Calculated properties

kesterite Cu2ZnSnSe4 [I-4], Pr on Cu's site, site 2a at 0 0 0 by r2SCAN with HSE06 band edges (remark: further charges may be stable; 4f levels left out) -> (2+/+) CTL above the VBM 0.76 eV, (2+/+) CTL below the CBM 0.02 eV, (+/0) CTL above the VBM 0.77 eV, donor ionization energy (+/0) 0.01 eV
tin(IV) selenide [R-3m, No. 166] by HSE06 + SOC -> intrinsic a-axis conductivity per unit relaxation time (σa/τ) at T = 600 K 0.0026 ×10¹⁸ per Ω m s, intrinsic a-axis conductivity per unit relaxation time (σa/τ) at T = 900 K 0.099 ×10¹⁸ per Ω m s, c-axis electrical conductivity per relaxation time σ/τ of the undoped material at 600 K 0.0019 ×10¹⁸ per Ω m s, c-axis electrical conductivity per relaxation time σ/τ of the undoped material at 900 K 0.071 ×10¹⁸ per Ω m s